{"formula": "ε-GaSe(0001) grown on rhombohedral UO2F2(0001)", "xc": "r²SCAN+rVV10 with HSE06 band edges", "VBO (GaSe − UO2F2) [eV]": 3.53, "CBO (GaSe − UO2F2) [eV]": 1.00}
{"formula": "rhombohedral Ga2O3(01-12) grown on hexagonal ZnO(10-10)", "xc": "r²SCAN+rVV10 with HSE06 band edges", "VBO (Ga2O3 − ZnO) [eV]": -1.13, "CBO (Ga2O3 − ZnO) [eV]": 0.979}